r²SCAN+U+rVV10 gives VO(OH)2 (space group C2/c) a field gradient Vzz (V) of 5.02 ×10²¹ V/m², a field gradient's asymmetry (V) of 0.46, a quadrupole coupling size (V) of 6.31 MHz, a highest NQR line (V) of 1.32 MHz, a field gradient Vzz (H) of 2.78 ×10²¹ V/m² and a field gradient's asymmetry (H) of 0.03.

r²SCAN+rVV10 gives NaIn$_2$PaSe$_4$ (space group P2/m, #10) a field gradient Vzz (Na) of -0.26 ×10²¹ V/m², a field gradient's asymmetry (Na) of 0.40, a quadrupole coupling size (Na) of 0.651 MHz and a highest NQR line (Na) of 0.334 MHz.